{"compound": "O₀.₆La₀.₄ glass", "system": "Nᵢ", "method": "DFT-HSE06", "remark": "this method failed its lab check; a learned potential made the glass", "standard deviation over sites of the transition level above valence band (+1/-3) [eV]": 0.13}
{"compound": "O₀.₆₆₆₇Hf₀.₃₃₃₃ glass", "system": "Ag_{Hf}", "method": "DFT-HSE06", "remark": "this method failed its lab check; a learned potential made the glass", "standard deviation over sites of the transition level above valence band (0/-1) [eV]": 0.17, "standard deviation over sites of the transition level above valence band (-1/-2) [eV]": 0.31, "standard deviation over sites of the transition level above valence band (-2/-3) [eV]": 0.34}